Crystal  Space group  System  Method  Seebeck coefficient at 600 K (doping 1e+18 per cm³) [μV/K]  Seebeck coefficient at 600 K (doping 1e+19 per cm³) [μV/K]  Seebeck coefficient at 600 K (doping 1e+20 per cm³) [μV/K]  Seebeck coefficient at 600 K (doping 1e+21 per cm³) [μV/K]
Ba2Ag2ZnO2Se2  Cmce  holes  HSE06 + SOC  595  398  212  86
wolframite-type MgWO4  P2/c, #13  conduction electrons  HSE06 + SOC  -735  -537  -342  -168